Computed values

With r²SCAN+rVV10, we obtain for orthorhombic Ba7Ga4Sb9 (Pmmn, no. 59) a cell volume (40 atoms) of 1401 Å³.
Calculations on tetragonal TiMnPd6 (P4/mmm, no. 123) with DFT-LDA yield a cell volume of 111.7 Å³, a number of formula units Z of 1 and a volume per atom of 13.96 Å³.
With MACE-MPA-0+D3(BJ) (machine-learned potential), we obtain for trigonal In2AlN3 (P3m1, no. 156) a unit cell volume of 166.9 Å³ and a number of formula units Z of 2.
With r2SCAN meta-GGA, we obtain for cubic CrNi3S4 (P-43m, no. 215) a cell volume V (Z = 1) of 138.2 Å³ and a volume per atom of 17.27 Å³.
With r2SCAN meta-GGA, we obtain for monoclinic BiTi2O4 (C2/c, no. 15) a volume of the conventional unit cell (Z = 8) of 908.3 Å³ and a volume per atom of 16.22 Å³.
Calculations on tetragonal HfTi2C2N (I4mm, no. 107) with DFT (PBEsol) yield a volume of the conventional unit cell (Z = 2) of 126.6 Å³.
Calculations on monoclinic germanium(IV) selenide (C2/c, no. 15) with r²SCAN+D3(BJ) yield a cell volume (Z = 4) of 349.2 Å³.
With DFT-LDA, we obtain for cubic ruthenium diselenide (Pa-3, no. 205) a cell volume of 211.0 Å³ and a number of atoms in the cell of 12.
Calculations on tetragonal MgAgZn2 (I4/mmm, no. 139) with DFT-LDA yield a volume of the unit cell of 120.2 Å³ and a number of atoms in the cell of 8.
With PET-OMAD-S (machine-learned potential), we obtain for ZrSe2 (P21/c) a cell volume (12 atoms) of 269.2 Å³.
With PET-OMat (a learned potential that was trained on PBE), at its own relaxed structure and not DFT's, we obtain for rock-salt TiN (Fm-3m) a unit cell volume (8 atoms) of 77.04 Å³.
With PET-OMat-S (machine-learned potential), we obtain for tetragonal Ti4PdCu (I422, no. 97) a unit cell volume of 193.6 Å³ and a number of atoms in the cell of 12.
Calculations on B1 zinc monoxide with vdW-DF-cx yield a unit cell volume of 78.94 Å³ and a number of formula units Z of 4.
Calculations on orthorhombic PbGe7 (Pmm2, no. 25) with GFN1-xTB (tight binding) yield a unit cell volume of 418.9 Å³, a number of atoms in the cell of 16 and a volume per atom of 26.18 Å³.
Calculations on orthorhombic Ba2PdGa3 (Fmmm, no. 69) with r2SCAN meta-GGA yield a unit-cell volume of 1350 Å³, a number of atoms in the cell of 48 and a volume per atom of 28.12 Å³.
With r2SCAN meta-GGA, we obtain for monoclinic CsKNi(CN)4 (C2/c, no. 15) a unit cell volume of 856.2 Å³ and a number of formula units Z of 4.
With PET-OMat-S+D3(BJ) (machine-learned potential), we obtain for rhombohedral Ga2SeS (R3m, no. 160) a unit cell volume (hexagonal axes) of 275.7 Å³ and a number of atoms in the cell of 12.
Calculations on LiCuH2 (P4/mmm) with DFT (PBE) yield a volume of the conventional unit cell (4 atoms) of 29.39 Å³ and a volume per atom of 7.348 Å³.
Calculations on tetragonal Ba4MgZn3 (P4/mmm, no. 123) with r2SCAN meta-GGA yield a cell volume V (8 atoms) of 286.6 Å³ and a volume per atom of 35.83 Å³.
With r²SCAN+U+rVV10, we obtain for monoclinic K2WBr4Cl2 (C2/m, no. 12) a unit cell volume of 524.3 Å³ and a number of formula units Z of 2.
Calculations on rock-salt zinc telluride (Fm-3m, no. 225) with PET-OMat-S (machine-learned potential) yield a volume of the conventional unit cell of 193.5 Å³ and a number of atoms in the cell of 8.
With r2SCAN meta-GGA, we obtain for orthorhombic CaFe2Si2 (Fmmm, no. 69) a volume of the unit cell of 312.3 Å³, a number of atoms in the cell of 20 and a volume per atom of 15.61 Å³.
Calculations on monoclinic LiCuZr2S4 (C2/m, no. 12) with r2SCAN meta-GGA yield a unit cell volume of 274.4 Å³, a number of atoms in the cell of 16 and a volume per atom of 17.15 Å³.
Calculations on Sn4GeTe5 (I4) with PET-OMat-S (machine-learned potential) yield a unit cell volume of 642.6 Å³ and a number of formula units Z of 2.